Calculations on LiNbO3-type TaLiO3 ([1-100] axis strained uniaxially by +1%) with PET-OMAD-S (machine-learned potential) yield an energy relative to the unstrained cell of 0.636 meV/atom and a uniaxial stress, positive in tension of 1.918 GPa.
Calculations on Al20V2Lu (space group Fd-3m) with r2SCAN yield a bulk modulus of 102 GPa.
With r²SCAN+rVV10, we obtain for LuOI (space group P4/nmm) (at T = 600 K) a lattice thermal conductivity (a) of 3.4 W/(m K) and a lattice thermal conductivity (b) of 3.4 W/(m K).
Calculations on LaTiO2N (space group I212121) with r2SCAN yield a distance to the next valence band of 0.38 eV.
With HSE06, we obtain for the La 3d5/2 core level of LaAu4Si2 (space group Cmmm) a binding energy from the Fermi level of 826.82 eV.
With MACE-MPA-0 (machine-learned potential), we obtain for In3As2 (space group P-3m1) (remark: doubtful: it relaxed to a cell whose proportions differ from the given one's by over 8%) an elastic constant C44 of 13.70 GPa, a Poisson's ratio (Hill average) of 0.410, a longitudinal speed of sound in a polycrystal of 2.593 km/s, a transverse speed of sound in a polycrystal of 1.014 km/s and an elastic Debye temperature of 111.8 K.
Calculations on Ca3CdF8 (space group Pm-3m) with r2SCAN yield a theoretical band gap of 5.9 eV.
With r2SCAN, we obtain for BaCaPd2Zn2 (space group P-3m1) an electrons per atom (filled shells, Ba 5p) of 6.0, a band centre from the Fermi level (filled shells, Ba 5p) of -13.98 eV, an electrons per atom (filled shells, Pd 4d) of 9.7, a band centre from the Fermi level (filled shells, Pd 4d) of -2.95 eV, an electrons per atom (filled shells, Zn 3d) of 10 and a band centre from the Fermi level (filled shells, Zn 3d) of -7.43 eV.
With PET-OMat-S (machine-learned potential), we obtain for AlPtTa (space group F-43m) a lowest optical phonon at the zone centre (negative if imaginary) of 179.7 cm⁻¹.
With r2SCAN, we obtain for a neutral B vacancy defect in CeB2C2 (space group P4/mbm) (boron chemical potential at its upper limit) a defect formation energy of 2.8 eV.
With r²SCAN+rVV10 with HSE06 band edges, we obtain for an Al-for-Mg substitution in MgCaBaAsP (space group Cmc21) (at the allowed chemical potentials that minimize its formation energy) (remark: further charges may be stable) a formation energy with Fermi level at valence band top (charge +1) of -0.83 eV and a formation energy with Fermi level at valence band top (charge 0) of 0.47 eV.
Calculations on IrNiLaGe2 (space group I-4m2) with r2SCAN yield a colour CIELAB (L*) of 73, a colour CIELAB (a*) of 1, a colour CIELAB (b*) of -2 and a colour CIELAB (C*) of 3.